According to hybrid DFT (HSE06), orthorhombic Na2NiF4 (#55) has a highest vibration at Γ, without the longitudinal shift, in HSE06 of 463 cm⁻¹, a strength of the strongest infrared line in HSE06 of 325 km/mol per formula unit, a strength per volume of all the infrared lines in HSE06 of 13.78 km/mol per Å³, a share of the strongest infrared line in the strength of all, in HSE06 of 28 % and a frequency of the strongest infrared line in HSE06 of 278 cm⁻¹.
At the hybrid DFT (HSE06) level, orthorhombic KMgBr3 (#63) shows a highest vibration at Γ, without the longitudinal shift, in HSE06 of 257 cm⁻¹, a scattering efficiency of the strongest Raman line above 50 cm⁻¹ in HSE06 of 45.5 10⁻⁹ per cm and steradian, a scattering efficiency of all the Raman lines above 50 cm⁻¹, longitudinal ones aside, in HSE06 of 59.6 10⁻⁹ per cm and steradian, a share of the strongest Raman line in the spectrum's area, in HSE06 of 76 % and a frequency of the strongest Raman line in HSE06 of 134 cm⁻¹.